* CsKGe2As2 [P3m1]: PET-OMat-S+D3(BJ) (machine-learned potential) cell volume V 172.3 Å³, number of formula units Z 1
* ZnSnP2 [P-4m2]: SCAN cell volume V 89.96 Å³, number of formula units Z 1